DFT results

Calculations on HgGa2O4 (space group Fd-3m) with the study of doping limits (r2SCAN, against HSE06's band edges) yield a n-type doping limit below the conduction-band bottom of -0.448 eV and a p-type doping limit above the valence-band top of 2.40 eV. Calculations on zinc-blende GeSi with the study of doping limits (r2SCAN, against HSE06's band edges) yield a n-type doping limit below the conduction-band bottom of -0.68 eV and a p-type doping limit above the valence-band top of -1.50 eV. With the study of doping limits (r2SCAN+rVV10, against HSE06's band edges), we obtain for KCuZrTe3 (space group P21/m) a n-type doping limit below the conduction-band bottom of -0.39 eV and a p-type doping limit above the valence-band top of -0.56 eV. Calculations on Ga2AlSb3 (space group I-4m2) with the study of doping limits (r2SCAN, against HSE06's band edges) yield a n-type doping limit below the conduction-band bottom of -0.13 eV and a p-type doping limit above the valence-band top of -0.69 eV. With the study of doping limits (r2SCAN+rVV10, against HSE06's band edges), we obtain for Ge3Te2Se (space group P-3m1) a n-type doping limit below the conduction-band bottom of 0.51 eV, a p-type doping limit above the valence-band top of -0.78 eV and a lower doping limit of -0.78 eV. Calculations on NaScGe2O6 pyroxene with the study of doping limits (r2SCAN, against HSE06's band edges) yield a n-type doping limit below the conduction-band bottom of 0.81 eV, a p-type doping limit above the valence-band top of 1.70 eV and a lower doping limit of 0.81 eV. Calculations on antiperovskite Ca3SbN with the study of doping limits (r2SCAN, against HSE06's band edges) yield a n-type doping limit below the conduction-band bottom of -1.00 eV and a p-type doping limit above the valence-band top of -0.33 eV. With the study of doping limits (r2SCAN, against HSE06's band edges), we obtain for Sr2Ga2O5 (space group Pbca) a n-type doping limit below the conduction-band bottom of 0.01 eV. Calculations on tetragonal TiSnO3 with the study of doping limits (r2SCAN, against HSE06's band edges) yield a n-type doping limit below the conduction-band bottom of 0.96 eV and a p-type doping limit above the valence-band top of 0.43 eV.